We ran DD-RSH-CAM on rhombohedral Cs3 F3 O3 W1 (space group No. 146) and found that its calculated energy band gap is 8.7 eV.
When Hf2SiGe (space group Pmmm) is calculated with revTPSS, the calculated energy band gap is 0.0 eV.
We ran HSE12+SOC on ZrNi2B2 (space group I4/mmm) and found that its calculated energy band gap is 0.0 eV.
We ran DFT-HSE06 on orthorhombic Au2 Ba1 Se4 Si1 (space group No. 23) and found that its calculated energy band gap is 1.4 eV.
When trigonal Al5 Gd3 O12 (space group No. 164) is calculated with DFT-HSE06, the calculated energy band gap is 5.0 eV. As measured, Al5 Gd3 O12 (garnet, Ia-3d) has an optical gap of 5.87 eV (UV/vis absorption).
We ran DFT-HSE06 on monoclinic S6 Sc2 Tl3 V1 (space group No. 12) and found that its calculated energy band gap is 1.0 eV.
We ran WC on the (100) surface of Na5HCl4 (space group I4/mmm) (5.9 Å film) and found that its calculated energy band gap is 3.0 eV.
When K2OsBr6 (space group Fm-3m) is calculated with DFT-HSE06 (remark: doubtful: the run may have ended in a false, metastable or unconverged electronic or spin state), the calculated energy band gap is 0.0 eV.